First-principles data

compound & symmetry & functional & result \\
\hline
K2Mg2(SO4)3 & P213 & DFT-HSE06 & cell volume (76 atoms) 995.6 Å³ \\
Co5IrMo2 & No. 38 & DFT-PBEsol & cell volume (16 atoms) 187.2 Å³ \\
Cs2F6NaTl & No. 225 & GAM & cell volume 776.1 Å³; number of atoms in the cell 40; volume per atom 19.40 Å³ \\
CoFeNi & No. 44 & DFT-PBEsol & cell volume (Z = 2) 63.94 Å³; volume per atom 10.66 Å³ \\
HfMo3Ga2C2 & P3m1 & r2SCAN+SOC & cell volume 110.9 Å³; number of atoms in the cell 8; volume per atom 13.86 Å³ \\
Ga2Al2NP3 & Cm & PET-MAD-S 1.6 (machine-learned potential) & cell volume 560.5 Å³; number of formula units Z 4 \\
ZrSi2O6 & C2/c & DFT-PBE & cell volume (36 atoms) 477.0 Å³ \\
CaOsS3 & No. 140 & BLYP & cell volume 413.5 Å³; number of atoms in the cell 20 \\
Sb & Pm-3m & DFT-PBE & cell volume (1 atom) 30.79 Å³ \\
AgGa2Ta & No. 123 & rSCAN & cell volume (4 atoms) 64.23 Å³ \\
CaAlSiH & P3m1 & r2SCAN+rVV10 & cell volume 68.84 Å³; number of atoms in the cell 4; volume per atom 17.21 Å³ \\
Hf4N9Zr5 & No. 139 & DFT-r2SCAN & cell volume (36 atoms) 427.0 Å³ \\
Au7PtTi & No. 44 & DFT-HSE06 & cell volume (Z = 2) 309.3 Å³ \\
In5P3Sb2 & Cm & DFT-PBEsol & cell volume 575.5 Å³; number of atoms in the cell 20; volume per atom 28.78 Å³ \\
Fe4O5 & I4/m & DFT-r2SCAN & cell volume 204.9 Å³; number of atoms in the cell 18 \\
BaAgCuSb2 & P4/nmm & MS0 & cell volume 245.4 Å³; number of atoms in the cell 10; volume per atom 24.54 Å³ \\
BaBi2CaZn & No. 36 & DFT-r2SCAN & cell volume 667.2 Å³; number of atoms in the cell 20 \\
Pt2Si2Zn & No. 12 & DFT-HSE06 & cell volume 160.1 Å³; number of atoms in the cell 10 \\
C4CrNb2Ti & No. 12 & DFT-PBEsol & cell volume (Z = 2) 161.8 Å³; volume per atom 10.11 Å³ \\
Ca2ClN2 & No. 15 & PET-OMAD-S (machine-learned potential) & cell volume 329.7 Å³; number of atoms in the cell 20 \\
Cu2InMnSe4 & No. 121 & DFT-PBEsol & cell volume 359.6 Å³; number of formula units Z 2 \\
AgIn & No. 166 & DFT-PBEsol & cell volume (hexagonal axes, 6 atoms) 120.1 Å³ \\
Al2GaNP2 & No. 44 & r2SCANh & cell volume (Z = 2) 200.2 Å³; volume per atom 16.69 Å³ \\
Y4Rh7Ge6 & Im-3m & revTPSS & cell volume (34 atoms) 572.2 Å³ \\